BaAg2Se2 [Pnma] was studied in r2SCAN+rVV10, where its constant-volume heat capacity at 50 K equals 69.0 J/(mol K), its constant-volume heat capacity at 100 K equals 103.5 J/(mol K), its constant-volume heat capacity at 200 K equals 118.5 J/(mol K), its constant-volume heat capacity at 298 K equals 122.0 J/(mol K), its constant-volume heat capacity at 600 K equals 124.0 J/(mol K) and its constant-volume heat capacity at 1000 K equals 124.5 J/(mol K).
Within r2SCAN meta-GGA, Cu₅Mg₈Y₅ [Pmma] is found to have an E_above_hull of 1 meV per atom, a cohesive energy (E_coh) of 3.17 eV per atom, a density of states at the Fermi level of 0.76 per eV per atom, an unenhanced Sommerfeld coefficient γ of 32.4 mJ/(mol K²) and a theoretical density of 4.09 g/cm³.
Within r2SCAN meta-GGA, AuSn₂ with 2/16 of the Sn sublattice occupied by Pb is found to have a volumetric change from elements to compound of 2.20 %, a formation energy relative to the pure elements of -0.150 eV/atom and a ΔE vs. competing phases of 0.010 eV/atom.
MAX-phase niobium gallium carbide (Nb2GaC) was studied in PBEsol+DMFT at 600 K with a fixed double counting, where its minimum of the magnetic-ion character at the VBM and at the CBM (DMFT, 0 if gapless or if the gap is set by a wide band) equals 0.00 % and its electronic heat capacity coefficient by DMFT equals 4.52 mJ/(mol K²).